Calculated properties

formula & symmetry & functional & span of the voltage stability range referenced to Na [V] \\
\hline
Na$_{2}$HfS$_{3}$ & C2/m, monoclinic & r²SCANh & 2.10 \\